Within WC, Heusler GeLiPd2 is found to have an average DOS within approximately ±0.2 eV of the Fermi level of 0.452 states/eV per atom and a mean carrier speed at the Fermi energy of 7.096 10⁵ m/s.